Computed values

the Ta-W-Cr compound Ta4W3Cr [P4/mmm, tetragonal] was studied in r2SCAN meta-GGA, where its Cr atomic magnetic moment μ(Cr) equals 1.02 μ_B.
monoclinic celsian barium aluminosilicate was studied in r2SCAN meta-GGA, where its C44 equals 37.4 GPa, its C55 equals 44.9 GPa, its C66 equals 25.8 GPa, its C15 equals 18.2 GPa, its C25 equals -15.5 GPa and its C35 equals 2.6 GPa.